- Co2PtNi in Pmmm: LAK (remark: another spin order may be lower) total spin moment per formula unit 5.05 μB
- Mn₂O₈Pb₂Sn in No. 5: r2SCAN (remark: another spin order may be lower) total spin moment per formula unit 3.99 μB
- Hf₂NZr in No. 194: r2SCAN total spin moment per formula unit 0.00 μB
- CoCuIr₄O₈ in No. 216: r2SCAN (remark: another spin order may be lower) total spin moment per formula unit 3.88 μB
- PbBi2CuO5 in P-1: r2SCAN total spin moment per formula unit 0.00 μB
- NbO₄V in No. 88: PBEsol total spin moment per formula unit 2.00 μB
- strontium thioaluminate in No. 66: r2SCAN total spin moment per formula unit 0.00 μB
- CCl₂Li₆ in No. 71: r2SCAN total spin moment per formula unit 0.00 μB
- O₂PtY₂ in No. 164: r2SCAN total spin moment per formula unit 0.00 μB
- Tl-1212 Ba₂Cu₂O₇TlY: r2SCAN total spin moment per formula unit 0.00 μB
- BeCu₃Se₄ in No. 121: r2SCAN total spin moment per formula unit 0.00 μB
- Ni₃₇O₄₀Os₂ in No. 2: r2SCAN+U total spin moment per formula unit 2.00 μB
- BeCrCsS₃ in No. 63: r2SCAN total spin moment per formula unit 0.00 μB
- Lu6IrO12 in R-3: HISS (remark: other calculations of this phase find no net moment) total spin moment per formula unit 3.00 μB
- Hg₃Pb₇S₁₀ in No. 160: r2SCAN+rVV10 total spin moment per formula unit 0.00 μB
- lithium hexafluoromanganate(IV) in No. 136: PBE+U total spin moment per formula unit 3.00 μB